Q: What does DFT-PBEsol give for TiCo₂Mo (I4/mmm) (under 5 GPa pressure)?
A: The calculated E_g is 0.00 eV.

Task: estimate the DFT-r2SCAN result for GaPtLaCa (Amm2).
Answer: abs(C_Q) for La 38.6 MHz, highest nuclear quadrupole resonance frequency of lanthanum 7.97 MHz, V_zz(Ga) -5.67 ×10²¹ V/m², η of the EFG at Ga 0.55, abs(C_Q) for Ga 23.5 MHz and highest nuclear quadrupole resonance frequency of gallium 12.3 MHz

Q: What does DFT-r2SCAN give for MgSnN2 (Pna21)?
A: The highest LO frequency of the IR-active modes is 720 cm⁻¹.

Q: What does DFT-r2SCAN give for H in an interstitial position paired with Li replacing Al in AlN?
A: The (+/0) defect level above the top of the valence band is 0.09 eV, the (0/−) defect level above the top of the valence band is 0.59 eV and the (−/3−) defect level above the top of the valence band is 4.40 eV.

Task: estimate the DFT-r2SCAN result for Na2Mg2RuH8 (Pbam) (remark: without LO-TO splitting).
Answer: highest optical phonon frequency at Γ 1929 cm⁻¹

Task: estimate the r2SCAN+rVV10 shifted to the HSE06 gap result for Sr5Si2As6 (Pbam).
Answer: calculated absorption edge offset above E_g 0.44 eV, direct-transition absorption onset at α = 10 × 10⁴ cm⁻¹ 2.40 eV, linear absorption coefficient (direct transitions, 589 nm) 7.1 per μm and maximum theoretical PV efficiency for a 0.5-micrometer-thick absorber (direct absorption only) 14.0 %

Task: estimate the DFT-r2SCAN result for SrLaMg2 (P4/mmm).
Answer: worst-axis resistivity scaling figure of merit ρ_0 × λ 51.7 ×10⁻¹⁶ Ω m²

Q: What does DFT-r2SCAN give for NiLaAs (I4₁md)?
A: The V_zz(La) is -4.15 ×10²¹ V/m², the η of the EFG at La is 0.36, the abs(C_Q) for La is 20.7 MHz, the highest nuclear quadrupole resonance frequency of lanthanum is 4.37 MHz, the V_zz(Ni) is 8.91 ×10²¹ V/m² and the η of the EFG at Ni is 0.07.

Q: What does DFT-r2SCAN give for Co₂Y₆Ge (Immm)?
A: The 4d-projected electron count per Y site in the occupied bands is 2.1, the normalized first moment of the occupied Y 4d projected density of states about E_F is -1.52 eV, the 3d-projected electron count per Co site in the occupied bands is 7.9, the normalized first moment of the occupied Co 3d projected density of states about E_F is -1.75 eV, the 4s-projected electron count per Ge site in the occupied bands is 1.4 and the normalized first moment of the occupied Ge 4s projected density of states about E_F is -8.48 eV.

Task: estimate the HSEsol result for a (010) slab of Zn₂HgTe₃ (Cc) (d_slab = 6.6 Å).
Answer: calculated E_g 2.07 eV

Task: estimate the DFT-HSE06 result for Al replacing Si in IrTaSi (F4̄3m) (sublattice concentration 1/16).
Answer: calculated width of the largest electronic gap close to E_F 1.249 eV and calculated HOMO-LUMO gap 0.000 eV

Task: estimate the HSE06 + spin-orbit coupling result for electrons in orthorhombic-I ZrO₂ (Pbca).
Answer: (S²σ/τ)_max at T = 300 K 16 ×10¹⁰ W/(m K² s), (S²σ/τ)_max at T = 600 K 37 ×10¹⁰ W/(m K² s) and (S²σ/τ)_max at T = 900 K 51 ×10¹⁰ W/(m K² s)